{"compound": "C9H10AgNO2", "space_group": "P21", "system": "(001) surface, ending in H over H (out of CH), C (out of CH), H, C, C and CH", "method": "r2SCAN+rVV10", "direction-averaged surface stress (tensile positive) [N/m]": 0.1}
{"compound": "tetragonal GeNiPd", "space_group": "P4/nmm", "system": "(001) facet, terminated by Pd over Ge", "method": "r2SCAN meta-GGA", "direction-averaged surface stress (tensile positive) [N/m]": 1.7}
{"compound": "tetragonal Au2V3", "space_group": "I4/mmm", "system": "(103) facet, terminated by half a layer of V over V and Au", "method": "r2SCAN meta-GGA", "direction-averaged surface stress (tensile positive) [N/m]": 1.9}
{"compound": "tetragonal P2Pa", "space_group": "P4/nmm", "system": "(100) facet, terminated by P2Pa over P2Pa", "method": "r2SCAN meta-GGA", "direction-averaged surface stress (tensile positive) [N/m]": 0.8}
{"compound": "monoclinic Mn3O4Rb2", "space_group": "C2/c", "system": "(010) facet, terminated by 2 Rb (out of Rb2Mn2O2) over 2 O, Mn2O2 (out of Rb2Mn2O2) and Mn", "method": "r2SCAN+U", "remark": "The ionisation energy lies outside the usual range, so it may be wrong", "direction-averaged surface stress (tensile positive) [N/m]": 0.5}
{"compound": "orthorhombic Pt2Se2Y7", "space_group": "Imm2", "system": "(100) facet, terminated by Pt2Se2Y7 over Pt2Se2Y7", "method": "r2SCAN meta-GGA", "direction-averaged surface stress (tensile positive) [N/m]": 1.5}
{"compound": "CdSb-type SbZn", "system": "(100) facet, terminated by Sb over Zn", "method": "r2SCAN meta-GGA", "direction-averaged surface stress (tensile positive) [N/m]": 0.7}
{"compound": "Ba2Sc2Bi2S", "space_group": "I4/mmm", "system": "(103) surface, ending in half a plane of ScS over Bi", "method": "r2SCAN+rVV10", "direction-averaged surface stress (tensile positive) [N/m]": 0.3}
{"compound": "CaLa5Te6", "space_group": "C2/m", "system": "(001) surface, ending in half a plane of CaLa2 over 3 Te", "method": "r2SCAN+rVV10", "direction-averaged surface stress (tensile positive) [N/m]": 0.1}
{"compound": "orthorhombic AuKO2", "space_group": "Pmmm", "system": "(001) facet, terminated by half a layer of K over O", "method": "r2SCAN meta-GGA", "direction-averaged surface stress (tensile positive) [N/m]": -0.1}
{"compound": "cubic Cu4GdIn", "space_group": "F-43m", "system": "(110) facet, terminated by half a layer of Cu over GdCu2In", "method": "r2SCAN meta-GGA", "direction-averaged surface stress (tensile positive) [N/m]": 1.4}
{"compound": "InGeSe3", "space_group": "P-31m", "system": "(10-12) surface, ending in Se over Se, InGe, Se and Se", "method": "r2SCAN+rVV10", "direction-averaged surface stress (tensile positive) [N/m]": 0.3}
{"compound": "half-Heusler RhSnTa", "system": "(100) facet, terminated by half a layer of Rh over TaSn", "method": "r2SCAN meta-GGA", "direction-averaged surface stress (tensile positive) [N/m]": 2.3}
{"compound": "tetragonal Al8Si", "space_group": "I4/mmm", "system": "(100) facet, terminated by half a layer of Al2Si over 3 Al", "method": "r2SCAN meta-GGA", "direction-averaged surface stress (tensile positive) [N/m]": 0.8}
{"compound": "UGeS", "space_group": "P4/nmm", "system": "(101) surface, ending in S over Ge", "method": "r2SCAN meta-GGA", "direction-averaged surface stress (tensile positive) [N/m]": 0.6}
{"compound": "Sc6VO12", "space_group": "R-3", "system": "(21-34) surface, ending in ScO3 over Sc4VO6", "method": "r2SCAN meta-GGA", "direction-averaged surface stress (tensile positive) [N/m]": 1.2}
{"compound": "orthorhombic GeRhSc", "space_group": "Pnma", "system": "(101) facet, terminated by Ge over Sc", "method": "r2SCAN meta-GGA", "direction-averaged surface stress (tensile positive) [N/m]": 0.3}
{"compound": "monoclinic Ca2GeIr2", "space_group": "C2/c", "system": "(110) facet, terminated by Ca over Ir", "method": "r2SCAN meta-GGA", "direction-averaged surface stress (tensile positive) [N/m]": 1.2}